Calculated properties

orthorhombic CuAsS$_2$ (Pna2$_1$)
functional: DFT-r2SCAN
energy above hull: 101 meV/atom
cohesive energy: 3.34 eV/atom
density: 3.97 g/cm³

rhombohedral Ni$_3$In$_2$Te$_2$ (nickel indium telluride) (R$\bar{3}$m)
functional: DFT-r2SCAN
shear modulus: 31.3 GPa
Young's modulus: 81.5 GPa
Poisson ratio: 0.30
density: 8.16 g/cm³
hydrostatic bulk modulus: 67.8 GPa
universal anisotropy index: 1.6

chalcopyrite CdGeP$_2$, ε$_{biax}$ = +2.4% in the (110) plane
functional: DFT-r2SCAN
onset of strong absorption (10 per μm): 1.941 eV
reflectance at 589 nm: 42.17 %
refractive index at 589 nm: 4.439
extinction coefficient at 589 nm: 1.057
refractive index at 193 nm: 1.481
extinction coefficient at 193 nm: 2.419
experimental value: unstrained CdGeP2 (chalcopyrite, I-42d): refractive index 3.15 (at 10600 nm)

Sc3BiN (Pm-3m)
functional: DFT-HSE06
remark: without LO-TO splitting
highest zone-center phonon: 453 cm⁻¹

K4CaNp3O12 (Im-3m)
functional: r2SCAN+U
field gradient Vzz (K): 0.65 ×10²¹ V/m²
field gradient's asymmetry (K): 0.00
quadrupole coupling size (K): 0.948 MHz
highest NQR line (K): 0.474 MHz
field gradient Vzz (Ca): 0.00 ×10²¹ V/m²

orthorhombic SrCaCd$_2$O$_4$ (strontium calcium cadmium oxide) (Cmmm)
functional: DFT-HSE06
theoretical band gap: 1.5 eV

4H-SiC, Mg–vacancy defect pair (Mg$_{Si}$–Va$_{Si}$)
functional: DFT-HSE06
remark: Mg_Si–v_Si(-4) may not be converged; Mg_Si–v_Si can rearrange into a lower defect; v_Si(-4) may not be converged; v_Si can rearrange into a lower defect
binding energy (positive if they attract) (Fermi level at the conduction band's bottom): -2.09 eV

BaNiScS3 (P-1)
functional: DFT-r2SCAN
quadrupole coupling size (Ni): 20.7 MHz
highest NQR line (Ni): 10.5 MHz
field gradient Vzz (Sc): -1.14 ×10²¹ V/m²
field gradient's asymmetry (Sc): 0.79
quadrupole coupling size (Sc): 6.04 MHz
highest NQR line (Sc): 1.21 MHz

V2MoCr (Fm-3m), -0.75% uniaxial strain along [110]
functional: DFT-HSE06
lowest optical phonon at the zone centre (negative if imaginary): 241.7 cm⁻¹

orthorhombic LiBa$_2$Ge$_3$ (lithium barium germanide) (Fddd)
functional: DFT-r2SCAN
formation energy: -0.7 eV per atom

monoclinic In$_2$CrGeSe$_6$ (C2/c)
functional: r2SCAN+rVV10 shifted to the HSE06 gap
refractive index at 589 nm (at 26° from a): 3.26
refractive index at 589 nm (at 42° from c): 3.59
refractive index at 589 nm (at 41° from b): 3.77

tetragonal SrAgF$_4$ (strontium silver fluoride) (I4/mcm), absolute temperature 300 K
functional: DFT-r2SCAN
cubic forces at classical thermal displacements percent of harmonic: 24
four phonon percent of heat carrying phonons scattering: 16
tunnelling percent of conductivity: 8